Computed values

Task: estimate the GGA-PBEsol result for ZrW2MoC4 in C2/m.
Answer: unit-cell volume 172.6 Å³ and number of atoms in the cell 16

Q: What does GGA-PBEsol give for tetragonal ScCuSe₂ in P4̄2₁m, No. 113?
A: The unit-cell volume (Z = 2) is 155.5 Å³.